First-principles data

With r²SCAN, we obtain for Ga₂NP in R3̄m, no. 166 (on the lattice of Al2NP) a computed bandgap of 0.00 eV. Calculations on cubic BAs in F-43m (+4.5% uniaxial strain along [111]) with PBEsol yield an electron band mass of 0.32 m₀. Calculations on ordered AlAs₀.₅Sb₀.₅ in P4̄m2, no. 115 (-1.2% uniaxial strain along [001]) with PBEsol yield a lowest ω_opt(Γ) (< 0 if imaginary) of 72.43 cm⁻¹, a directionally averaged lattice thermal conductivity κ_L at room temperature of 35.46 W/m-K, a κ_lat ⊥ c at room temperature of 37.68 W/m-K, a c-axis phonon thermal conductivity κ_ph at room temperature of 31.03 W/m-K and an isotopically pure lattice thermal conductivity κ_pure at room temperature, averaged over x, y and z of 36.04 W/m-K. With a learned potential, on a structure that the potential relaxed and DFT didn't, we obtain for Li₂MgCl₄ in R3̄m, no. 166 a volume of the MLFF-optimized structure without DFT optimization of 20.85 Å^3/atom, an E_f (MLIP energy and geometry, not DFT-relaxed) of -2.116 eV atom⁻¹ and a MLIP energy above competing phases (MLIP-relaxed structure, no DFT relaxation) of 60 meV/atom. Calculations on ZnInGaTe₄ in I4̄, no. 82 with HSE06 yield a computed bandgap of 1.79 eV. With r²SCAN, we obtain for half-Heusler YPdBi in F4̄3m, no. 216 a D_calc of 8.98 g/cm^3, a decomposition energy ΔE_d (compound minus competing phases) of -144 meV/atom and a cohesive energy per atom of 4.55 eV atom⁻¹. Calculations on Hg₃BN₃ in P4/mmm, no. 123 with PBEsol yield a lowest ω_opt(Γ) (< 0 if imaginary) of 22.86 cm⁻¹. With the Hubbard-I limit (on PBEsol, with multiplets scaled as the lanthanides' are), we obtain for UAu₃Al₄ in P4/mmm, no. 123 a f-ion oxidation state (Hubbard-I) of 3 and a VB → f electron transfer energy in the Hubbard-I limit of 3.7 eV. With PBE, we obtain for K₃CrO₈ in I4̄2m, no. 121 a computed bandgap of 1.84 eV. Calculations on K4ZnP2 in R-3m with HSE06 yield a computed min. direct gap of 1.76 eV. Calculations on FeCu₂P₂ in C2/m, no. 12 with r²SCAN yield a total magnetic moment per atom of 0.00 μ_B/atom. With r²SCAN, we obtain for K2Ca2CuO2(CO3)2 in Cmce a D_calc of 3.34 g/cm^3, a decomposition energy ΔE_d (compound minus competing phases) of 15 meV/atom and a cohesive energy per atom of 5.30 eV atom⁻¹.